AgCuGa2 in I-4m2 | PET-OMat-S (machine-learned potential) | frequency of the lowest Γ-point optical mode (negative values denote imaginary frequencies): 82.09 cm-1
Ni<sub>3</sub>Rh<sub>4</sub>Ge in I4/mmm, tetragonal | r2SCAN | volume scaling exponent of the magnetic moment: 0.68 | K: 226 GPa
non-crystalline Si<sub>0.6</sub>Ta<sub>0.26</sub>Y<sub>0.14</sub>O<sub>1.71</sub>N<sub>0.23</sub> | HSE06 (remark: a learned potential made the glass) | calculated band gap (tail states included): 4.225 eV
Gd<sub>2</sub>CuO<sub>4</sub> in I4/mmm, tetragonal, uniaxially strained by -2.4% along [100] | HSE03 | calculated bandgap: 0.0 eV [experiment: unstrained Gd2CuO4 (I4/mmm): optical gap 1.36 eV]
(101)-oriented Mn<sub>3</sub>FeCo<sub>4</sub> surface in P4/mmm, tetragonal, terminated by Co over Mn, Co, Mn, Co and Mn | r2SCAN | work function Φ: 3.9 eV
CaZrMn<sub>4</sub>Si<sub>4</sub> in P4/mmm, tetragonal | r2SCAN | density of states at the Fermi energy: 0.36 per eV per atom
MgInSnSb in P4mm, tetragonal | r2SCAN | calculated bandgap: 0.0 eV
EuYbPd<sub>2</sub>Pb<sub>4</sub> in Amm2, orthorhombic | r2SCAN | E<sub>form</sub>: -0.6 eV atom⁻¹
MgRhPd14 in Amm2 | r2SCAN | μ_0M_s: 0.29 T | DOS spin polarization at E<sub>F</sub>: -57 %
YCrNbO<sub>6</sub> in P4/nmm, tetragonal | r2SCAN+U | density: 5.04 g/cm³ | energy above the convex hull of competing phases: 334 meV per atom | DOS(E<sub>F</sub>): 0.14 per eV per atom
Nb<sub>3</sub>SBr<sub>7</sub> in P3m1, trigonal | r2SCAN+rVV10 | V<sub>zz</sub> at the Nb nucleus: -10.4 ×10²¹ V/m² | (V<sub>xx</sub> − V<sub>yy</sub>)/V<sub>zz</sub> at the Nb site: 0.00 | magnitude of the Nb quadrupole coupling constant: 80.5 MHz | highest pure quadrupole resonance frequency of niobium: 13.4 MHz | V<sub>zz</sub> at the S nucleus: -2.10 ×10²¹ V/m² | (V<sub>xx</sub> − V<sub>yy</sub>)/V<sub>zz</sub> at the S site: 0.00
(110)-oriented MgPdAgGa surface in F-43m, cubic, terminated by MgPdAgGa over MgPdAgGa | r2SCAN | work function Φ: 4.4 eV
Sr<sub>2</sub>LaAl<sub>2</sub>O<sub>7</sub> in I4/mmm, tetragonal | r2SCAN | CIELAB lightness: 24 | CIE a*: -1 | CIELAB b*: -8 | metric chroma C*<sub>ab</sub>: 8
MnPtF<sub>6</sub> in R-3, rhombohedral, at T = 600 K | r2SCAN+U | κ<sub>L</sub> ∥ a (within one 100 nm grain): 2.3 W/mK | κ<sub>L</sub> along b in a single 100 nm grain: 2.3 W/mK | intragranular κ<sub>lat</sub> along the c axis (grain size 100 nm): 3.4 W/mK
SrAu<sub>2</sub>ZnAl in I-4m2, tetragonal | r2SCAN | ε<sub>2</sub> at 0.5 eV excluding the intraband (Drude) term: 56 | ε<sub>2</sub> at 0.75 eV excluding the intraband (Drude) term: 31 | ε<sub>2</sub> at 1 eV excluding the intraband (Drude) term: 22 | ε<sub>2</sub> at 1.25 eV excluding the intraband (Drude) term: 29 | ε<sub>2</sub> at 1.5 eV excluding the intraband (Drude) term: 26 | ε<sub>2</sub> at 2 eV excluding the intraband (Drude) term: 18
ZrPt<sub>2</sub>Zn<sub>3</sub> in P6/mmm, hexagonal | r2SCAN | density of states at the Fermi energy: 0.54 per eV per atom